Calculated properties

According to r²SCAN shifted to the HSE06 gap with spin–orbit coupling, K4U3O8(AsO4)2 (space group P21/c) has a direct-transition absorption onset at α = 1 × 10⁴ cm⁻¹ of 3.67 eV, a theoretical absorption onset relative to the band gap of 0.05 eV, a direct-transition absorption onset at α = 10 × 10⁴ cm⁻¹ of 4.16 eV, an optical absorption coefficient for vertical transitions at a wavelength of 589 nm of 0.00 per μm and an ideal PCE at 0.5 μm absorber thickness (direct transitions only) of 0.7 %.

According to PBEsol, CuSnF6 (space group P-31c) has a net magnetization of 0.12 μB per atom.

According to r2SCAN, LaYZn2Ga2 (space group P-3m1) has a modulus of rigidity of 53.9 GPa, a Young's modulus E of 130 GPa, a Poisson's ratio of 0.21, a calculated density of 6.36 g cm⁻³, a K of 71.8 GPa and a universal anisotropy index A^U of 0.42.

At the r²SCAN+rVV10 level, gallium antimonide (110)/cubic cadmium selenide (110), fit 2 shows a work of separation (WoS) of 0.52 J m-2, a closest approach of atoms across the junction of 2.51 angstrom and an interfacial dipole step Δ_dip of -0.13 eV.